At the r2SCAN+rVV10 with HSE06 band edges level, F_Se in TaCuRb₂Se₄ (Fddd, No. 70) shows a unpaired electrons (charge +1) of 0.00, a unpaired electrons (charge 0) of 1 and a unpaired electrons (charge -1) of 0.00.
At the r2SCAN+rVV10 with HSE06 band edges level, As_Se in indium(III) selenide (Cc, No. 9) (on the 4a site, fractional coordinates 0.18, 0.08, 0.39) shows a unpaired electrons (charge 0) of 1 and a unpaired electrons (charge -1) of 0.00.
At the r2SCAN with HSE06 band edges level, La_Ba in gurimite (barium orthovanadate) (6c site (0, 0, 0.21)) (remark: further charges may be stable) shows a unpaired electrons (charge +1) of 0.00 and a unpaired electrons (charge 0) of 1.
According to r2SCAN with HSE06 band edges, Hg_S in BeHgS₂ (Pna2₁, No. 33) (on the 4a site, fractional coordinates 0.11, 0.16, 0.6) has a unpaired electrons (charge +2) of 0.00, a unpaired electrons (charge +1) of 1, a unpaired electrons (charge 0) of 0.00, a unpaired electrons (charge -1) of 1 and a unpaired electrons (charge -2) of 0.00.